First-principles data

Zr0.62Cu0.38 metallic glass
functional: r2SCAN
remark: a learned potential made the glass
c_v (harmonic, 100 K): 0.220 kJ/(kg K)
c_v (harmonic, 150 K): 0.263 kJ/(kg K)
c_v (harmonic, 200 K): 0.281 kJ/(kg K)
c_v (harmonic, 250 K): 0.291 kJ/(kg K)
c_v (harmonic, 300 K): 0.296 kJ/(kg K)
c_v (harmonic, 400 K): 0.301 kJ/(kg K)